HSE06 hybrid DFT run on γ-Sr₂GeSe₄, selenium-site vacancy (VSe), Wyckoff site 8c, atomic coordinates 0.06, 0.28, 0.14 (remark: further charges may be stable) finished: transition level above valence band (+2/+1) = 0.82 eV, transition level below conduction band (+2/+1) = 1.88 eV, transition level above valence band (+1/0) = 0.92 eV, transition level below conduction band (+1/0) = 1.78 eV
r2SCAN+U run on BiCo₃O₈ (P2₁) finished: electrons per atom (filled shells, O 2p) = 4.8, band centre from the valence band top (filled shells, O 2p) = -3.01 eV
r2SCAN+rVV10 run on Si₃Ge(112) (P4̄m2) [diamond structure (110)]/CuGaSe₂(110) (I4̄2d) finished: work of separation = 1.90 J/m², shortest distance across = 2.25 Å, interface dipole = 0.186 eV
r2SCAN + spin-orbit coupling run on Cu3Au-type Pd₃Sn (remark: The undoped crystal's own electrons and holes change the coefficient by 10 μV/K or more up to 10²¹ per cm³ at 300 K, up to 10²¹ at 600 K and up to 10²¹ at 900 K, and the second set's often at heavier doping and lower temperature too. Those values hang on the overlap, and on giving electrons and holes the same relaxation time) finished: undoped Seebeck coefficient (300 K) = 43 μV/K, undoped Seebeck coefficient (600 K) = 63 μV/K, undoped Seebeck coefficient (900 K) = 61 μV/K